Calculated properties

| Crystal | Symmetry | Functional | Result |
|---|---|---|---|
| CaZrAs | P4/nmm | DFT (r2SCAN) | net moment 0.00 μB/formula unit |
| spinel MnFe2O4 | - | optB86b-vdW | magnetic moment per formula unit 5.00 μB |